Computed values

[r²SCAN+rVV10 shifted to the HSE06 gap] SbF3 (R-3, no. 148): onset of direct absorption at 1 per μm = 6.29 eV, calculated onset above band gap = 0.39 eV, onset of direct absorption at 10 per μm = 6.76 eV, direct absorption at 589 nm = 0.00 per μm, efficiency of an ideal solar cell 0.5 μm thick by direct absorption = 0.0 %
[r²SCAN+U shifted to the HSE06 gap] Sr2CoB2O6 (C2/m, no. 12): onset of direct absorption at 1 per μm = 5.11 eV, calculated onset above band gap = 0.44 eV, onset of direct absorption at 10 per μm = 6.25 eV, direct absorption at 589 nm = 0.00 per μm, efficiency of an ideal solar cell 0.5 μm thick by direct absorption = 0.0 %
[r²SCAN shifted to the HSE06 gap] FrK2ScP2O8 (P-3m1, no. 164): onset of direct absorption at 1 per μm = 6.37 eV, calculated onset above band gap = 0.21 eV, onset of direct absorption at 10 per μm = 6.68 eV, direct absorption at 589 nm = 0.00 per μm, efficiency of an ideal solar cell 0.5 μm thick by direct absorption = 0.0 %
[r²SCAN+rVV10 shifted to the HSE06 gap] C4H4CuN4O6 (Pmna, no. 53): onset of direct absorption at 1 per μm = 3.82 eV, calculated onset above band gap = 0.04 eV, onset of direct absorption at 10 per μm = 3.87 eV, direct absorption at 589 nm = 0.00 per μm, efficiency of an ideal solar cell 0.5 μm thick by direct absorption = 0.2 %
[r²SCAN+rVV10 shifted to the HSE06 gap] C8H6AgF6N4P (Fdd2, no. 43): onset of direct absorption at 1 per μm = 3.76 eV, calculated onset above band gap = 0.02 eV, onset of direct absorption at 10 per μm = 4.15 eV, direct absorption at 589 nm = 0.00 per μm, efficiency of an ideal solar cell 0.5 μm thick by direct absorption = 0.4 %
[r²SCAN shifted to the HSE06 gap] Cd3GeSe2F6 (C2/m): onset of direct absorption at 1 per μm = 3.33 eV, calculated onset above band gap = 0.29 eV, onset of direct absorption at 10 per μm = 4.04 eV, direct absorption at 589 nm = 0.00 per μm, efficiency of an ideal solar cell 0.5 μm thick by direct absorption = 2.2 %
[r²SCAN+U shifted to the HSE06 gap] CeNa3Br6 (R3, no. 146): onset of direct absorption at 1 per μm = 6.28 eV, calculated onset above band gap = 1.43 eV, onset of direct absorption at 10 per μm = 6.43 eV, direct absorption at 589 nm = 0.00 per μm, efficiency of an ideal solar cell 0.5 μm thick by direct absorption = 0.0 %
[r²SCAN shifted to the HSE06 gap] La4O4SeS2 (Amm2): onset of direct absorption at 1 per μm = 3.38 eV, calculated onset above band gap = 0.22 eV, onset of direct absorption at 10 per μm = 3.47 eV, direct absorption at 589 nm = 0.00 per μm, efficiency of an ideal solar cell 0.5 μm thick by direct absorption = 1.7 %
[r²SCAN+rVV10 shifted to the HSE06 gap] TmO2H2Cl (Pnma, no. 62) (remark: 4f levels left out): onset of direct absorption at 1 per μm = 7.00 eV, calculated onset above band gap = 0.69 eV, onset of direct absorption at 10 per μm = 7.35 eV, direct absorption at 589 nm = 0.00 per μm, efficiency of an ideal solar cell 0.5 μm thick by direct absorption = 0.0 %
[r²SCAN+rVV10 shifted to the HSE06 gap] C14H12O5S (P-1, no. 2): onset of direct absorption at 1 per μm = 4.02 eV, calculated onset above band gap = 0.01 eV, onset of direct absorption at 10 per μm = 4.02 eV, direct absorption at 589 nm = 0.00 per μm, efficiency of an ideal solar cell 0.5 μm thick by direct absorption = 0.0 %
[r²SCAN+rVV10 shifted to the HSE06 gap] (C6H18N2)Cl2 (P-1, no. 2): onset of direct absorption at 1 per μm = 7.07 eV, calculated onset above band gap = 0.11 eV, onset of direct absorption at 10 per μm = 7.38 eV, direct absorption at 589 nm = 0.00 per μm, efficiency of an ideal solar cell 0.5 μm thick by direct absorption = 0.0 %
[r²SCAN shifted to the HSE06 gap] Sr2NCl (R-3m, no. 166): onset of direct absorption at 1 per μm = 2.94 eV, calculated onset above band gap = 0.02 eV, onset of direct absorption at 10 per μm = 3.68 eV, direct absorption at 589 nm = 0.00 per μm, efficiency of an ideal solar cell 0.5 μm thick by direct absorption = 5.2 %
[r²SCAN+U+rVV10 shifted to the HSE06 gap] MnTl3Rb3Cl8 (R-3m, no. 166): onset of direct absorption at 1 per μm = 4.81 eV, calculated onset above band gap = 0.01 eV, onset of direct absorption at 10 per μm = 5.17 eV, direct absorption at 589 nm = 0.00 per μm, efficiency of an ideal solar cell 0.5 μm thick by direct absorption = 0.0 %
[r²SCAN+rVV10 shifted to the HSE06 gap] TiLaRbS4 (P2_1/m, no. 11): onset of direct absorption at 1 per μm = 3.33 eV, calculated onset above band gap = 0.20 eV, onset of direct absorption at 10 per μm = 3.53 eV, direct absorption at 589 nm = 0.00 per μm, efficiency of an ideal solar cell 0.5 μm thick by direct absorption = 2.1 %
[r²SCAN+rVV10 shifted to the HSE06 gap] ZnTbCsS3 (Cmcm, no. 63) (remark: 4f levels left out): onset of direct absorption at 1 per μm = 3.67 eV, calculated onset above band gap = 0.10 eV, onset of direct absorption at 10 per μm = 4.29 eV, direct absorption at 589 nm = 0.00 per μm, efficiency of an ideal solar cell 0.5 μm thick by direct absorption = 0.6 %
[r²SCAN+rVV10 shifted to the HSE06 gap] NH4BeF3 (P2_1/c, no. 14): onset of direct absorption at 1 per μm = 9.40 eV, calculated onset above band gap = 0.22 eV, onset of direct absorption at 10 per μm = 10.15 eV, direct absorption at 589 nm = 0.00 per μm, efficiency of an ideal solar cell 0.5 μm thick by direct absorption = 0.0 %